Calculated properties

CaPd4Zn2Ga (No. 166) | DFT-r2SCAN | hull distance: 109 meV atom⁻¹ | cohesive energy: 3.63 eV atom⁻¹ | N(EF): 0.44 per eV per atom | band-structure Sommerfeld coefficient γ_band: 8.24 mJ/(mol K²) | crystal density: 8.33 g/cm^3
CuGe2As3 (Cc) | a learned potential, harmonic, on a structure that the potential relaxed and DFT didn't | ω_upper/ω_lower of the lowest phonon gap (MLIP, 1 if none): 1 | zero-point vibrational energy (ZPVE) from a machine-learning interatomic potential: 33.7 meV atom⁻¹ | MLIP vibrational entropy S_vib at 298 K: 196.2 J/(mol K)
TiW2Mn (No. 129), +1.2% biaxial strain in the (001) plane | PBEsol+DMFT | γ: 5.712 mJ/(mol K²)
Ca2CuAlO5 (Ima2) | DFT-r2SCAN | constant-volume heat capacity (Cv, 50 K): 16.2 J/(mol K) | constant-volume heat capacity (Cv, 100 K): 64.8 J/(mol K) | constant-volume heat capacity (Cv, 200 K): 136.8 J/(mol K) | constant-volume heat capacity (Cv, 298 K): 172.8 J/(mol K) | constant-volume heat capacity (Cv, 600 K): 207.9 J/(mol K) | constant-volume heat capacity (Cv, 1000 K): 218.7 J/(mol K)
Mg5In2Ga2 (Cmce) | DFT-r2SCAN | hull distance: 54 meV atom⁻¹ | cohesive energy: 2.21 eV atom⁻¹ | N(EF): 0.42 per eV per atom | band-structure Sommerfeld coefficient γ_band: 9.00 mJ/(mol K²) | crystal density: 4.13 g/cm^3
Sc6MnP2 (P-62m) | DFT-r2SCAN | hull distance: 22 meV atom⁻¹ | cohesive energy: 4.59 eV atom⁻¹ | N(EF): 0.45 per eV per atom | band-structure Sommerfeld coefficient γ_band: 9.54 mJ/(mol K²) | crystal density: 3.65 g/cm^3
BaSrAuSi3 (Fmmm) | DFT-r2SCAN | hull distance: 6 meV atom⁻¹ | cohesive energy: 4.21 eV atom⁻¹ | N(EF): 0.13 per eV per atom | band-structure Sommerfeld coefficient γ_band: 1.92 mJ/(mol K²) | crystal density: 5.61 g/cm^3 | formation enthalpy with spin-orbit coupling: -0.681 eV atom⁻¹
YbZr(PO4)2 (No. 5) | DFT-r2SCAN | hull distance: 60 meV atom⁻¹ | cohesive energy: 6.11 eV atom⁻¹ | N(EF): 0.53 per eV per atom | band-structure Sommerfeld coefficient γ_band: 14.9 mJ/(mol K²) | crystal density: 5.40 g/cm^3 | formation enthalpy with spin-orbit coupling: -3.005 eV atom⁻¹